When ZnHg4SSeTe3 [Cm] is calculated with r²SCAN+D3(BJ)-ATM, the volume of the unit cell (20 atoms) is 602.6 Å³.